Simulation summary

At the HSE06+SOC level, CZTS (P-42c) shows an intrinsic carrier concentration ni at T = 900 K of 1.6e+16 cm^-3.
At the HSE06+SOC level, Hf2Se3S3 (Pm) shows an intrinsic carrier concentration ni at T = 600 K of 8e+14 cm^-3 and an intrinsic carrier concentration ni at T = 900 K of 7.8e+16 cm^-3.
At the r2SCAN+SOC level, Ba2HfZrS6 (Fm-3m) (remark: The undoped crystal's own electrons and holes change the coefficient by 10 μV/K or more up to 10¹⁹ per cm³ at 900 K, and the second set's often at heavier doping and lower temperature too. Those values, of which some even have their sign reversed, hang on the gap, and on giving electrons and holes the same relaxation time. r2SCAN usually makes a gap too narrow. HSE06 gives these bands a gap of 1.25 eV) shows an intrinsic carrier concentration ni at T = 600 K of 4e+16 cm^-3 and an intrinsic carrier concentration ni at T = 900 K of 1.2e+18 cm^-3.
At the r2SCAN+SOC level, SrAuScSe3 (P21/m) (remark: The undoped crystal's own electrons and holes change the coefficient by 10 μV/K or more up to 10¹⁹ per cm³ at 300 K, up to 10²⁰ at 600 K and up to 10²⁰ at 900 K, and the second set's often at heavier doping and lower temperature too. Those values, of which some even have their sign reversed, hang on the gap, and on giving electrons and holes the same relaxation time. r2SCAN usually makes a gap too narrow. HSE06 gives these bands a gap of 0.50 eV) shows an intrinsic carrier concentration ni at room temperature of 3.5e+18 cm^-3, an intrinsic carrier concentration ni at T = 600 K of 2.1e+19 cm^-3 and an intrinsic carrier concentration ni at T = 900 K of 5.1e+19 cm^-3.
According to HSE06+SOC, La2N2S (C2/c) has an intrinsic carrier concentration ni at T = 600 K of 7.5e+14 cm^-3 and an intrinsic carrier concentration ni at T = 900 K of 1e+17 cm^-3.
At the r2SCAN+SOC level, Sr2PdF6 (Cmce) (remark: The holes are so heavy that they may hop rather than move in bands, which the calculation assumes) shows an intrinsic carrier concentration ni at T = 900 K of 2.9e+16 cm^-3.
According to r2SCAN+SOC, BaAu2S2 (I41/amd) has an intrinsic carrier concentration ni at T = 900 K of 2.7e+15 cm^-3.
According to r2SCAN+SOC, LaRhC2 (P41) (remark: The undoped crystal's own electrons and holes change the coefficient by 10 μV/K or more up to 10²⁰ per cm³ at 300 K, up to 10²⁰ at 600 K and up to 10²¹ at 900 K, and the second set's often at heavier doping and lower temperature too. Those values hang on the gap, and on giving electrons and holes the same relaxation time. r2SCAN can close a real gap. HSE06 gives these bands a gap of 0.19 eV) has an intrinsic carrier concentration ni at room temperature of 5.3e+19 cm^-3, an intrinsic carrier concentration ni at T = 600 K of 1.6e+20 cm^-3 and an intrinsic carrier concentration ni at T = 900 K of 3.1e+20 cm^-3.